When holes in chalcopyrite ZnSnAs2 is calculated with HSE06 + SOC, the Seebeck coefficient S at T = 900 K and doping concentration 1e+18 cm⁻³ is 505 μV K⁻¹, the Seebeck coefficient S at T = 900 K and doping concentration 1e+19 cm⁻³ is 413 μV K⁻¹, the Seebeck coefficient S at T = 900 K and doping concentration 1e+20 cm⁻³ is 231 μV K⁻¹ and the Seebeck coefficient S at T = 900 K and doping concentration 1e+21 cm⁻³ is 99 μV K⁻¹.
When electron carriers in Ba3Si6O9N4 (space group P3) is calculated with r²SCAN + SOC, the Seebeck coefficient S at T = 900 K and doping concentration 1e+18 cm⁻³ is -535 μV K⁻¹, the Seebeck coefficient S at T = 900 K and doping concentration 1e+19 cm⁻³ is -339 μV K⁻¹, the Seebeck coefficient S at T = 900 K and doping concentration 1e+20 cm⁻³ is -157 μV K⁻¹ and the Seebeck coefficient S at T = 900 K and doping concentration 1e+21 cm⁻³ is -40 μV K⁻¹.
We ran r²SCAN + SOC on holes in K3MnCrO8 (space group R3m) (remark: The undoped crystal's own electrons and holes change the coefficient by 10 μV/K or more up to 10¹⁹ per cm³ at 900 K, and the second set's often at heavier doping and lower temperature too. Those values hang on the gap, and on giving electrons and holes the same relaxation time. r2SCAN usually makes a gap too narrow. HSE06 gives these bands a gap of 2.05 eV) and found that its Seebeck coefficient S at T = 900 K and doping concentration 1e+18 cm⁻³ is 507 μV K⁻¹, its Seebeck coefficient S at T = 900 K and doping concentration 1e+19 cm⁻³ is 581 μV K⁻¹, its Seebeck coefficient S at T = 900 K and doping concentration 1e+20 cm⁻³ is 448 μV K⁻¹ and its Seebeck coefficient S at T = 900 K and doping concentration 1e+21 cm⁻³ is 254 μV K⁻¹.
We ran HSE06 + SOC on holes in K3NaP2O6F2 (space group P-3m1) and found that its Seebeck coefficient S at T = 900 K and doping concentration 1e+18 cm⁻³ is 779 μV K⁻¹, its Seebeck coefficient S at T = 900 K and doping concentration 1e+19 cm⁻³ is 580 μV K⁻¹, its Seebeck coefficient S at T = 900 K and doping concentration 1e+20 cm⁻³ is 382 μV K⁻¹ and its Seebeck coefficient S at T = 900 K and doping concentration 1e+21 cm⁻³ is 186 μV K⁻¹.
We ran r²SCAN + SOC on electron carriers in ThGa2 (space group P6/mmm) (remark: The undoped crystal's own electrons and holes change the coefficient by 10 μV/K or more up to 10²¹ per cm³ at 300 K, up to 10²¹ at 600 K and up to 10²¹ at 900 K, and the second set's often at heavier doping and lower temperature too. Those values hang on the overlap, and on giving electrons and holes the same relaxation time. r2SCAN can close a real gap) and found that its Seebeck coefficient S at T = 900 K and doping concentration 1e+18 cm⁻³ is -57 μV K⁻¹, its Seebeck coefficient S at T = 900 K and doping concentration 1e+19 cm⁻³ is -57 μV K⁻¹, its Seebeck coefficient S at T = 900 K and doping concentration 1e+20 cm⁻³ is -59 μV K⁻¹ and its Seebeck coefficient S at T = 900 K and doping concentration 1e+21 cm⁻³ is -65 μV K⁻¹.
We ran r²SCAN + SOC on electrons in RbNdTa2O7 (space group P4/mmm) and found that its Seebeck coefficient S at T = 900 K and doping concentration 1e+18 cm⁻³ is -595 μV K⁻¹, its Seebeck coefficient S at T = 900 K and doping concentration 1e+19 cm⁻³ is -397 μV K⁻¹, its Seebeck coefficient S at T = 900 K and doping concentration 1e+20 cm⁻³ is -207 μV K⁻¹ and its Seebeck coefficient S at T = 900 K and doping concentration 1e+21 cm⁻³ is -60 μV K⁻¹.
We ran HSE06 + SOC on electron carriers in Ag5AuF6 (space group C2/m) and found that its Seebeck coefficient S at T = 900 K and doping concentration 1e+18 cm⁻³ is -653 μV K⁻¹, its Seebeck coefficient S at T = 900 K and doping concentration 1e+19 cm⁻³ is -455 μV K⁻¹, its Seebeck coefficient S at T = 900 K and doping concentration 1e+20 cm⁻³ is -260 μV K⁻¹ and its Seebeck coefficient S at T = 900 K and doping concentration 1e+21 cm⁻³ is -90 μV K⁻¹.
We ran HSE06 + SOC on holes in Zr3N4 (space group Fd-3m) and found that its Seebeck coefficient S at T = 900 K and doping concentration 1e+18 cm⁻³ is 773 μV K⁻¹, its Seebeck coefficient S at T = 900 K and doping concentration 1e+19 cm⁻³ is 575 μV K⁻¹, its Seebeck coefficient S at T = 900 K and doping concentration 1e+20 cm⁻³ is 378 μV K⁻¹ and its Seebeck coefficient S at T = 900 K and doping concentration 1e+21 cm⁻³ is 191 μV K⁻¹.
When electron carriers in UH12C8O6 (space group P-1) is calculated with r²SCAN + SOC (remark: The electrons are so heavy that they may hop rather than move in bands, which the calculation assumes), the Seebeck coefficient S at T = 900 K and doping concentration 1e+18 cm⁻³ is -798 μV K⁻¹, the Seebeck coefficient S at T = 900 K and doping concentration 1e+19 cm⁻³ is -599 μV K⁻¹, the Seebeck coefficient S at T = 900 K and doping concentration 1e+20 cm⁻³ is -400 μV K⁻¹ and the Seebeck coefficient S at T = 900 K and doping concentration 1e+21 cm⁻³ is -196 μV K⁻¹.
When electron carriers in AlN (space group R3m) is calculated with r²SCAN + SOC, the Seebeck coefficient S at T = 900 K and doping concentration 1e+18 cm⁻³ is -635 μV K⁻¹, the Seebeck coefficient S at T = 900 K and doping concentration 1e+19 cm⁻³ is -438 μV K⁻¹, the Seebeck coefficient S at T = 900 K and doping concentration 1e+20 cm⁻³ is -244 μV K⁻¹ and the Seebeck coefficient S at T = 900 K and doping concentration 1e+21 cm⁻³ is -85 μV K⁻¹.
We ran r²SCAN + SOC on electron carriers in In2ThBr6 (space group C2/c) and found that its Seebeck coefficient S at T = 900 K and doping concentration 1e+18 cm⁻³ is -759 μV K⁻¹, its Seebeck coefficient S at T = 900 K and doping concentration 1e+19 cm⁻³ is -561 μV K⁻¹, its Seebeck coefficient S at T = 900 K and doping concentration 1e+20 cm⁻³ is -363 μV K⁻¹ and its Seebeck coefficient S at T = 900 K and doping concentration 1e+21 cm⁻³ is -165 μV K⁻¹.
We ran HSE06 + SOC on holes in L11 AgSbTe2 and found that its Seebeck coefficient S at T = 900 K and doping concentration 1e+18 cm⁻³ is 19 μV K⁻¹, its Seebeck coefficient S at T = 900 K and doping concentration 1e+19 cm⁻³ is 20 μV K⁻¹, its Seebeck coefficient S at T = 900 K and doping concentration 1e+20 cm⁻³ is 34 μV K⁻¹ and its Seebeck coefficient S at T = 900 K and doping concentration 1e+21 cm⁻³ is 80 μV K⁻¹.
When holes in Ba3Bi2TeO9 (space group P-3c1) is calculated with HSE06 + SOC, the Seebeck coefficient S at T = 900 K and doping concentration 1e+18 cm⁻³ is 722 μV K⁻¹, the Seebeck coefficient S at T = 900 K and doping concentration 1e+19 cm⁻³ is 523 μV K⁻¹, the Seebeck coefficient S at T = 900 K and doping concentration 1e+20 cm⁻³ is 325 μV K⁻¹ and the Seebeck coefficient S at T = 900 K and doping concentration 1e+21 cm⁻³ is 127 μV K⁻¹.
We ran r²SCAN + SOC on electrons in zinc-blende CdS (space group F-43m) and found that its Seebeck coefficient S at T = 900 K and doping concentration 1e+18 cm⁻³ is -407 μV K⁻¹, its Seebeck coefficient S at T = 900 K and doping concentration 1e+19 cm⁻³ is -218 μV K⁻¹ and its Seebeck coefficient S at T = 900 K and doping concentration 1e+20 cm⁻³ is -79 μV K⁻¹.
We ran r²SCAN + SOC on holes in AgAsTeO6 (space group P-31c) (remark: The undoped crystal's own electrons and holes change the coefficient by 10 μV/K or more up to 10¹⁸ per cm³ at 600 K and up to 10¹⁹ at 900 K, and the second set's often at heavier doping and lower temperature too. Those values, of which some even have their sign reversed, hang on the gap, and on giving electrons and holes the same relaxation time. r2SCAN usually makes a gap too narrow. HSE06 gives these bands a gap of 2.06 eV) and found that its Seebeck coefficient S at T = 900 K and doping concentration 1e+18 cm⁻³ is -233 μV K⁻¹, its Seebeck coefficient S at T = 900 K and doping concentration 1e+19 cm⁻³ is 458 μV K⁻¹, its Seebeck coefficient S at T = 900 K and doping concentration 1e+20 cm⁻³ is 438 μV K⁻¹ and its Seebeck coefficient S at T = 900 K and doping concentration 1e+21 cm⁻³ is 240 μV K⁻¹.
When electron carriers in Hg4CdTeSe4 (space group I-4m2) is calculated with r²SCAN + SOC (remark: The undoped crystal's own electrons and holes change the coefficient by 10 μV/K or more up to 10¹⁸ per cm³ at 300 K, up to 10¹⁹ at 600 K and up to 10¹⁹ at 900 K, and the second set's often at heavier doping and lower temperature too. Those values hang on the gap, and on giving electrons and holes the same relaxation time. r2SCAN can close a real gap), the Seebeck coefficient S at T = 900 K and doping concentration 1e+18 cm⁻³ is -65 μV K⁻¹, the Seebeck coefficient S at T = 900 K and doping concentration 1e+19 cm⁻³ is -78 μV K⁻¹ and the Seebeck coefficient S at T = 900 K and doping concentration 1e+20 cm⁻³ is -63 μV K⁻¹.
We ran r²SCAN + SOC on electron carriers in Y2Zr2O7 pyrochlore and found that its Seebeck coefficient S at T = 900 K and doping concentration 1e+18 cm⁻³ is -610 μV K⁻¹, its Seebeck coefficient S at T = 900 K and doping concentration 1e+19 cm⁻³ is -412 μV K⁻¹, its Seebeck coefficient S at T = 900 K and doping concentration 1e+20 cm⁻³ is -222 μV K⁻¹ and its Seebeck coefficient S at T = 900 K and doping concentration 1e+21 cm⁻³ is -72 μV K⁻¹.
When electron carriers in PbNb3S6 (space group P63/mcm) is calculated with HSE06 + SOC, the Seebeck coefficient S at T = 900 K and doping concentration 1e+18 cm⁻³ is 34 μV K⁻¹, the Seebeck coefficient S at T = 900 K and doping concentration 1e+19 cm⁻³ is 34 μV K⁻¹, the Seebeck coefficient S at T = 900 K and doping concentration 1e+20 cm⁻³ is 35 μV K⁻¹ and the Seebeck coefficient S at T = 900 K and doping concentration 1e+21 cm⁻³ is 45 μV K⁻¹.
We ran r²SCAN + SOC on holes in sulvanite-type Cu3VTe4 (space group P-43m) (remark: The undoped crystal's own electrons and holes change the coefficient by 10 μV/K or more up to 10¹⁸ per cm³ at 600 K and up to 10¹⁹ at 900 K, and the second set's often at heavier doping and lower temperature too. Those values hang on the gap, and on giving electrons and holes the same relaxation time. r2SCAN usually makes a gap too narrow. HSE06 gives these bands a gap of 1.00 eV) and found that its Seebeck coefficient S at T = 900 K and doping concentration 1e+18 cm⁻³ is 293 μV K⁻¹, its Seebeck coefficient S at T = 900 K and doping concentration 1e+19 cm⁻³ is 348 μV K⁻¹, its Seebeck coefficient S at T = 900 K and doping concentration 1e+20 cm⁻³ is 251 μV K⁻¹ and its Seebeck coefficient S at T = 900 K and doping concentration 1e+21 cm⁻³ is 107 μV K⁻¹.
We ran HSE06 + SOC on holes in cubic perovskite RbHgF3 and found that its Seebeck coefficient S at T = 900 K and doping concentration 1e+18 cm⁻³ is 764 μV K⁻¹, its Seebeck coefficient S at T = 900 K and doping concentration 1e+19 cm⁻³ is 566 μV K⁻¹, its Seebeck coefficient S at T = 900 K and doping concentration 1e+20 cm⁻³ is 367 μV K⁻¹ and its Seebeck coefficient S at T = 900 K and doping concentration 1e+21 cm⁻³ is 169 μV K⁻¹.
We ran r²SCAN + SOC on holes in Cu3TaTe4 (space group P-43m) (remark: The undoped crystal's own electrons and holes change the coefficient by 10 μV/K or more up to 10¹⁸ per cm³ at 900 K, and the second set's often at heavier doping and lower temperature too. Those values hang on the gap, and on giving electrons and holes the same relaxation time. r2SCAN usually makes a gap too narrow. HSE06 gives these bands a gap of 1.58 eV) and found that its Seebeck coefficient S at T = 900 K and doping concentration 1e+18 cm⁻³ is 626 μV K⁻¹, its Seebeck coefficient S at T = 900 K and doping concentration 1e+19 cm⁻³ is 448 μV K⁻¹, its Seebeck coefficient S at T = 900 K and doping concentration 1e+20 cm⁻³ is 262 μV K⁻¹ and its Seebeck coefficient S at T = 900 K and doping concentration 1e+21 cm⁻³ is 129 μV K⁻¹.
When electron carriers in cubic SrTiO3 is calculated with HSE06 + SOC, the Seebeck coefficient S at T = 900 K and doping concentration 1e+18 cm⁻³ is -746 μV K⁻¹, the Seebeck coefficient S at T = 900 K and doping concentration 1e+19 cm⁻³ is -548 μV K⁻¹, the Seebeck coefficient S at T = 900 K and doping concentration 1e+20 cm⁻³ is -351 μV K⁻¹ and the Seebeck coefficient S at T = 900 K and doping concentration 1e+21 cm⁻³ is -166 μV K⁻¹.
When holes in Mg3MoO6 (space group R3) is calculated with r²SCAN + SOC, the Seebeck coefficient S at T = 900 K and doping concentration 1e+18 cm⁻³ is 871 μV K⁻¹, the Seebeck coefficient S at T = 900 K and doping concentration 1e+19 cm⁻³ is 673 μV K⁻¹, the Seebeck coefficient S at T = 900 K and doping concentration 1e+20 cm⁻³ is 475 μV K⁻¹ and the Seebeck coefficient S at T = 900 K and doping concentration 1e+21 cm⁻³ is 278 μV K⁻¹.
We ran r²SCAN + SOC on electrons in Bi(SeO3)Cl (space group P212121) and found that its Seebeck coefficient S at T = 900 K and doping concentration 1e+18 cm⁻³ is -771 μV K⁻¹, its Seebeck coefficient S at T = 900 K and doping concentration 1e+19 cm⁻³ is -572 μV K⁻¹, its Seebeck coefficient S at T = 900 K and doping concentration 1e+20 cm⁻³ is -374 μV K⁻¹ and its Seebeck coefficient S at T = 900 K and doping concentration 1e+21 cm⁻³ is -178 μV K⁻¹.
When electron carriers in C4H12CaO10 (space group P-1) is calculated with HSE06 + SOC (remark: The electrons are so heavy that they may hop rather than move in bands, which the calculation assumes), the Seebeck coefficient S at T = 900 K and doping concentration 1e+18 cm⁻³ is -772 μV K⁻¹, the Seebeck coefficient S at T = 900 K and doping concentration 1e+19 cm⁻³ is -573 μV K⁻¹, the Seebeck coefficient S at T = 900 K and doping concentration 1e+20 cm⁻³ is -375 μV K⁻¹ and the Seebeck coefficient S at T = 900 K and doping concentration 1e+21 cm⁻³ is -174 μV K⁻¹.
We ran r²SCAN + SOC on holes in Zr3SnO8 (space group I-42m) and found that its Seebeck coefficient S at T = 900 K and doping concentration 1e+18 cm⁻³ is 887 μV K⁻¹, its Seebeck coefficient S at T = 900 K and doping concentration 1e+19 cm⁻³ is 689 μV K⁻¹, its Seebeck coefficient S at T = 900 K and doping concentration 1e+20 cm⁻³ is 491 μV K⁻¹ and its Seebeck coefficient S at T = 900 K and doping concentration 1e+21 cm⁻³ is 294 μV K⁻¹.
We ran r²SCAN + SOC on holes in Ba(ClO4)2 (space group Fddd) (remark: The holes are so heavy that they may hop rather than move in bands, which the calculation assumes) and found that its Seebeck coefficient S at T = 900 K and doping concentration 1e+18 cm⁻³ is 871 μV K⁻¹, its Seebeck coefficient S at T = 900 K and doping concentration 1e+19 cm⁻³ is 672 μV K⁻¹, its Seebeck coefficient S at T = 900 K and doping concentration 1e+20 cm⁻³ is 474 μV K⁻¹ and its Seebeck coefficient S at T = 900 K and doping concentration 1e+21 cm⁻³ is 275 μV K⁻¹.
We ran DFT-HSE06 on electron carriers in Ca2Bi2O5 (space group P-1) and found that its Seebeck coefficient S at T = 900 K and doping concentration 1e+18 cm⁻³ is -690 μV K⁻¹, its Seebeck coefficient S at T = 900 K and doping concentration 1e+19 cm⁻³ is -492 μV K⁻¹, its Seebeck coefficient S at T = 900 K and doping concentration 1e+20 cm⁻³ is -292 μV K⁻¹ and its Seebeck coefficient S at T = 900 K and doping concentration 1e+21 cm⁻³ is -82 μV K⁻¹.
When electron carriers in Sr2NH (space group R-3m) is calculated with r²SCAN + SOC, the Seebeck coefficient S at T = 900 K and doping concentration 1e+18 cm⁻³ is -712 μV K⁻¹, the Seebeck coefficient S at T = 900 K and doping concentration 1e+19 cm⁻³ is -514 μV K⁻¹, the Seebeck coefficient S at T = 900 K and doping concentration 1e+20 cm⁻³ is -319 μV K⁻¹ and the Seebeck coefficient S at T = 900 K and doping concentration 1e+21 cm⁻³ is -148 μV K⁻¹.
We ran r²SCAN + SOC on electron carriers in Cd2SnSiAs4 (space group I-4) (remark: The undoped crystal's own electrons and holes change the coefficient by 10 μV/K or more up to 10¹⁸ per cm³ at 900 K, and the second set's often at heavier doping and lower temperature too. Those values hang on the gap, and on giving electrons and holes the same relaxation time. r2SCAN usually makes a gap too narrow. HSE06 gives these bands a gap of 0.89 eV) and found that its Seebeck coefficient S at T = 900 K and doping concentration 1e+18 cm⁻³ is -245 μV K⁻¹ and its Seebeck coefficient S at T = 900 K and doping concentration 1e+19 cm⁻³ is -128 μV K⁻¹.
We ran r²SCAN + SOC on electron carriers in Al2GeTe4 (space group I-4) (remark: The undoped crystal's own electrons and holes change the coefficient by 10 μV/K or more up to 10¹⁸ per cm³ at 600 K and up to 10¹⁹ at 900 K, and the second set's often at heavier doping and lower temperature too. Those values hang on the gap, and on giving electrons and holes the same relaxation time. r2SCAN usually makes a gap too narrow. HSE06 gives these bands a gap of 0.88 eV) and found that its Seebeck coefficient S at T = 900 K and doping concentration 1e+18 cm⁻³ is -2 μV K⁻¹, its Seebeck coefficient S at T = 900 K and doping concentration 1e+19 cm⁻³ is -301 μV K⁻¹, its Seebeck coefficient S at T = 900 K and doping concentration 1e+20 cm⁻³ is -256 μV K⁻¹ and its Seebeck coefficient S at T = 900 K and doping concentration 1e+21 cm⁻³ is -107 μV K⁻¹.
We ran HSE06 + SOC on electron carriers in Sr2GeSe2S2 (space group Ama2) and found that its Seebeck coefficient S at T = 900 K and doping concentration 1e+18 cm⁻³ is -558 μV K⁻¹, its Seebeck coefficient S at T = 900 K and doping concentration 1e+19 cm⁻³ is -361 μV K⁻¹, its Seebeck coefficient S at T = 900 K and doping concentration 1e+20 cm⁻³ is -177 μV K⁻¹ and its Seebeck coefficient S at T = 900 K and doping concentration 1e+21 cm⁻³ is -46 μV K⁻¹.